Computed values

LuThBi [I4/mmm, tetragonal]; r2SCAN+rVV10; D$_{calc}$ 11.68 g/cm³; E$_{coh}$ per atom 5.07 eV per atom; density of states at the Fermi level 0.714 per eV per atom
Zr$_{3}$As [I$\bar{4}$, tetragonal]; r²SCAN; D$_{calc}$ 6.94 g/cm³; decomposition energy (negative if stable) 16 meV atom⁻¹; E$_{coh}$ per atom 5.80 eV per atom; density of states at the Fermi level 0.52 per eV per atom
Ca$_{2}$AlSiH$_{2}$ [R3m, rhombohedral]; anisotropic Eliashberg theory in r2SCAN; r2SCAN superconducting critical temperature from the anisotropic Eliashberg equations 0.0 K
TlH5P2O8 [C2/c]; HSE06; calculated direct gap E$_{g}$^dir 6.76 eV; calculated E$_{gap}$ with SO coupling 6.39 eV
Fe$_{6}$ZnInH$_{2}$ [P4/mmm, tetragonal]; r²SCAN; net magnetic moment μ 1.48 μB/atom
MoSi$_{3}$C$_{4}$ [P3m1, trigonal]; PET-OMAD-S (machine-learned potential); G$_{VRH}$ 114.6 GPa; E$_{VRH}$ 291.6 GPa; elastic stiffness c11 382.2 GPa; elastic stiffness c12 124.9 GPa; elastic stiffness c13 109.1 GPa; elastic stiffness c33 472.7 GPa
EuRuGa2 [Cmcm]; r²SCAN; largest site-resolved magnetic moment 6.71 Bohr magnetons; J$_{s}$ 1.02 T; absolute spin polarisation at the Fermi level 19 %; magnetic energy difference ΔE = E$_{other}$ − E$_{FM}$ (lowest-energy other order) 6.3 meV per magnetic atom
Cd$_{2}$ZnS$_{3}$ [I$\bar{4}$m2, tetragonal]; PET-OMAD-S+D3(BJ) (machine-learned potential); average lattice thermal conductivity at room temperature 9.536 W/mK; κ$_{ph}$(300 K) perpendicular to the c axis 10.57 W/mK; Tr(κ$_{L}$)/3 at room temperature with zero isotopic mass variance 9.964 W/mK
PtTe [R$\bar{3}$m, rhombohedral]; r²SCAN; ω$_{p}$,min over all directions 4.61 eV; maximum plasma frequency over all directions 6.40 eV; root-mean-square band velocity at E$_{F}$ 8.32 10⁵ m/s; resistivity–MFP product 12.2 10⁻¹⁶ Ω m²; resistivity times electron mean free path along the axis where the product is smallest 10.4 10⁻¹⁶ Ω m²; worst-axis ρλ product 19.1 10⁻¹⁶ Ω m²
KBeVO$_{4}$ [I$\bar{4}$, tetragonal]; r²SCAN; mean atomic volume 15.0 Å^3/atom
HfPtSi [Pnma, orthorhombic]; r²SCAN; bulk modulus B$_{0}$ 206 GPa
KNO [C2/m, monoclinic]; r²SCAN; high-frequency relative permittivity 2.52; wavenumber of the lowest optical phonon at the Γ point -123 cm⁻¹; maximum zone-center phonon frequency with LO-TO splitting 1359 cm⁻¹